When MgLa₂O₂Se₂ (P-4m2, tetragonal) is calculated with r2SCAN shifted to the HSE06 gap, the static index of refraction (electronic only) is 2.26, the electronic contribution to the dielectric constant is 5.09, the refractive index at 589 nm is 2.35, the long-wavelength refractive-index anisotropy is 0.062, the birefringence at 589 nm is 0.074 and the Abbe value is 18.
When C₂H₆IN (Pbca, orthorhombic) is calculated with PET-OMAD-S+D3(BJ) (machine-learned potential) (remark: doubtful: it relaxed to a cell whose proportions differ from the given one's by over 8%), the ΔEf is -0.1 eV/atom.